DFT results

| compound | space group | method | result |
|---|---|---|---|
| rhombohedral PtSSe | R-3m | rVV10 | conventional cell volume (hexagonal axes) 379.4 Å³; number of formula units Z 6 |
| Rb3ClI2 | Immm | PBEsol | conventional cell volume (Z = 2) 526.3 Å³; volume per atom 43.86 Å³ |
| ZrTiInC | P-6m2 | PBEsol | conventional cell volume 130.5 Å³; number of atoms in the cell 8 |
| tetragonal CaAl₂GaSi | I4mm | HSE06 | conventional cell volume 194.5 Å³; number of formula units Z 2 |
| orthorhombic Ta₂Nb₂Ru₅ | Immm | HSE12 | conventional cell volume 275.9 Å³; number of formula units Z 2 |
| tetragonal Hf₃Si₂ | P4/mbm | vdW-DF3-opt2 | conventional cell volume (10 atoms) 178.0 Å³; volume per atom 17.80 Å³ |
| hexagonal BaPd₆Ga₄ | P-6m2 | r2SCAN | conventional cell volume 188.9 Å³; number of formula units Z 1 |
| orthorhombic AgTaW₂ | Cmm2 | PBE | conventional cell volume (8 atoms) 135.5 Å³; volume per atom 16.94 Å³ |
| Nowotny–Juza lithium zinc phosphide | - | PBEsol | conventional cell volume 182.7 Å³; number of formula units Z 4 |
| cubic Ca₂AlTaO₆ | Fm-3m | r2SCAN | conventional cell volume 452.4 Å³; number of atoms in the cell 40; volume per atom 11.31 Å³ |
| rhombohedral MgHgZn₃S₅ | R3m | PBEsol | conventional cell volume (hexagonal axes) 630.4 Å³; number of formula units Z 3 |
| cubic cesium aluminate | Fd-3m | r2SCAN | conventional cell volume 541.5 Å³; number of formula units Z 8 |